trigonal TiTeSe in P3m1, No. 156
functional: HSE06 with spin-orbit coupling
narrowing of HSE06's band gap by spin-orbit coupling: 0.00 eV

tetragonal LiSiBO4 in I-4, No. 82
functional: r2SCAN
hole mass (in the ab plane): 3.0 m_e
hole mass (along c): 3.1 m_e

Ta3Sn in contact with 4H-SiC(0001)
functional: r2SCAN with HSE06 band edges
remark: this method failed its lab check
electron barrier: 0.78 eV
hole barrier: 2.36 eV

hexagonal ordered Ba0.5Sr0.5Ni2Ge in P-6m2, No. 187, (10-10) surface, terminated by a half layer of Ge over BaNi2
functional: r2SCAN
work function: 3.7 eV

Sr2Pt4Zn3Ga in P-4m2
functional: r2SCAN
width of hyperbolic range: 0.00 eV
mean interband ε2 from 800 to 2500 nm: 37

PdSn in P63/mmc
functional: PET-OMat-S (machine-learned potential)
lowest optical phonon at the zone centre (negative if imaginary): 104.0 cm⁻¹

Nb2Mn3Sn in R-3m
functional: MACE-MPA-0 (machine-learned potential)
lowest optical phonon at the zone centre (negative if imaginary): 113.2 cm⁻¹

Zn23SiS24 in Cm, (001) surface
functional: r2SCAN
remark: perhaps lowered by a distortion
surface energy: 0.6 J/m²

monoclinic Ta11PdSi24 in C2, No. 5
functional: r2SCAN
magnetic moment: 0.0 μB per atom

Ba2Pt6ZnB in R-3m
functional: r2SCAN
states at the Fermi level: 0.37 per eV per atom

triclinic Zr23S32 in P1, No. 1, (100) surface, terminated by ZrS2 (out of Zr5S8) over Zr, Zr4S7 (out of Zr4S8) and Zr6S8
functional: r2SCAN
work function: 4.2 eV

orthorhombic BaCd(SeO3)2 in Pnma, No. 62
functional: r2SCAN
mean Bader charge (Ba): 1.70 e
mean Bader charge (Cd): 1.38 e
mean Bader charge (Se): 1.98 e
mean Bader charge (O): -1.17 e

rhombohedral Y6SbO12 in R-3, No. 148
functional: r2SCAN
net spin moment (with spin-orbit coupling): 1.00 μB per formula unit

trigonal ordered LiNbSe0.5S1.5 in P3m1, No. 156
functional: r2SCAN
remark: without LO-TO splitting
highest zone-center phonon: 447 cm⁻¹

tetragonal CsRbSrI4 in I4mm, No. 107
functional: r2SCAN+rVV10
calculated least direct gap with spin-orbit coupling: 3.97 eV

cubic barium fluoride in Fm-3m, No. 225, substitutional Nd impurity at the Ba site
functional: r2SCAN with HSE06 band edges
remark: further charges may be stable
unpaired electrons outside 4f shells (charge +1): 0.00
unpaired electrons outside 4f shells (charge 0): 1